First-principles data

monoclinic CaLaPdRh (C2, monoclinic) by HISS -> conventional cell volume (Z = 2) 189.6 Å³
orthorhombic Hg4MgSeTe4 (Imm2, orthorhombic) by DFT-PBEsol -> conventional cell volume 657.4 Å³, number of formula units Z 2, volume per atom 32.87 Å³
orthorhombic AuPbRbS2 (Cmme, orthorhombic) by r2SCAN+rVV10 -> conventional cell volume (20 atoms) 597.0 Å³
hexagonal I3La (P6_3/m, hexagonal) by DFT-PBE -> conventional cell volume 330.5 Å³, number of formula units Z 2